We ran PET-OMat-S (machine-learned potential) on Cd4SSeTe2 (Pmm2) and found that its volume of the conventional unit cell is 204.6 Å³ and its number of formula units Z is 1.

We ran MS0 on WSi2 (Pnma) and found that its volume of the unit cell (12 atoms) is 168.9 Å³.

We ran r²SCAN on MgO6Si2Sn (C2/c) and found that its unit cell volume is 528.3 Å³, its number of atoms in the cell is 40 and its volume per atom is 13.21 Å³.

We ran r²SCAN+rVV10 on HfLiSe2 (R-3m) and found that its conventional cell volume (hexagonal axes, 12 atoms) is 234.2 Å³.

When BiCoTe (Pmn2_1) is calculated with HSE, the unit-cell volume is 131.8 Å³, the number of atoms in the cell is 6 and the volume per atom is 21.97 Å³.

When AlC2InSn4 (P-6m2) is calculated with GGA-PBEsol, the unit cell volume is 154.9 Å³ and the number of atoms in the cell is 8.

When In2O6Ru (R-3m) is calculated with r²SCAN, the volume of the conventional unit cell (hexagonal axes, 27 atoms) is 322.4 Å³.

When Al5Co2Ti4 (P2/m) is calculated with r²SCAN, the volume of the unit cell is 168.2 Å³ and the number of formula units Z is 1.

When Heusler GaNi2Ta is calculated with LDA, the unit-cell volume (Z = 4) is 200.3 Å³ and the volume per atom is 12.52 Å³.

When GaGeMn6 (P-6m2) is calculated with HSE, the unit-cell volume (Z = 1) is 132.6 Å³ and the volume per atom is 16.57 Å³.

We ran PET-OMAD-S (machine-learned potential) on Cd3PBi (Pmm2) and found that its volume of the conventional unit cell (5 atoms) is 135.3 Å³.

We ran rVV10 on As2Sb2Se3 (C2/m) and found that its volume of the conventional unit cell (Z = 2) is 374.1 Å³ and its volume per atom is 26.72 Å³.

We ran GGA-PBE on face-centered cubic platinum and found that its cell volume V (4 atoms) is 62.42 Å³.

When 3C-elemental silver is calculated with r²SCAN, the cell volume V is 69.15 Å³ and the number of atoms in the cell is 4.

When C14 Laves phase Fe2Nb (P6_3/mmc) is calculated with vdW-DF2, the unit cell volume (12 atoms) is 166.8 Å³.

When CdGeSe4Sr (Ama2) is calculated with r²SCAN+rVV10, the conventional cell volume (28 atoms) is 773.6 Å³ and the volume per atom is 27.63 Å³.

We ran r²SCAN on KO7ScSi2Sr (P2_1/c) and found that its conventional cell volume (Z = 4) is 629.3 Å³.

When H2La2O2Pd (Cmce) is calculated with r²SCAN, the unit cell volume is 421.1 Å³ and the number of atoms in the cell is 28.

We ran r²SCAN+D3(BJ) on Sn2GeSSe5 (P3m1) and found that its unit-cell volume is 221.1 Å³, its number of atoms in the cell is 9 and its volume per atom is 24.57 Å³.

We ran r²SCAN+U on Au2F15V2 (P-1) and found that its unit cell volume (Z = 1) is 297.7 Å³.

We ran r²SCAN+rVV10 on BiCaI (P4/nmm) and found that its unit cell volume (Z = 2) is 193.9 Å³ and its volume per atom is 32.31 Å³.

When C2In4Ni (P2_1/m) is calculated with r²SCAN, the volume of the unit cell (Z = 8) is 1055 Å³.

When Co2NdSi3 (I4/mmm) is calculated with GGA-PBE, the cell volume V (24 atoms) is 378.5 Å³ and the volume per atom is 15.77 Å³.

When SnSi2Ge3 (Imm2) is calculated with MACE-MPA-0 (machine-learned potential), the volume of the conventional unit cell is 286.1 Å³ and the number of atoms in the cell is 12.